DFT results

- PbS2 (Pnnm): SG4 unit cell volume (6 atoms) 163.6 Å³
- GeVZr (I4/mmm): DFT-PBEsol unit cell volume 197.5 Å³, number of atoms in the cell 12
- Ba6PtAs2 (C2/m): DFT-PBEsol unit cell volume 862.8 Å³, number of atoms in the cell 18
- Cu3Zr4 (I4/mmm): SOGGA unit cell volume 245.6 Å³, number of atoms in the cell 14